r2SCAN predicts that Al(OH)F2 [C2] has a volume of the conventional unit cell of 179.8 Å³ and a number of formula units Z of 4. LDA gives CaWO4 [P2/c] a volume of the conventional unit cell of 144.6 Å³ and a number of atoms in the cell of 12. HSE06 gives Na5CuO2(CO3) [Pmm2] a volume of the conventional unit cell of 180.6 Å³ and a number of atoms in the cell of 12. OFR2 predicts that IrNiCu [I4mm] has a volume of the conventional unit cell of 72.64 Å³ and a number of atoms in the cell of 6. r²SCAN+rVV10 predicts that cesium tetrachloroaurate [C2/c] has a volume of the conventional unit cell (24 atoms) of 722.2 Å³. r2SCAN gives HfRhPdGa [F-43m] a volume of the conventional unit cell of 252.6 Å³ and a number of atoms in the cell of 16. OFR2 predicts that V2Ru3In [P4/mmm] has a volume of the conventional unit cell (Z = 1) of 85.90 Å³ and a volume per atom of 14.32 Å³. PET-OMAD-S (machine-learned potential) gives InGa2Al3N6 [Cm] a volume of the conventional unit cell (Z = 2) of 276.8 Å³.